* yttrium iridium silicide Y2IrSi2 [C2/m, No. 12]: PBEsol density of states within about 0.4 eV of the Fermi level 0.594 states/eV per atom
* Hg2OTe [Cm, No. 8]: LDA density of states within about 0.4 eV of the Fermi level 0.135 states/eV per atom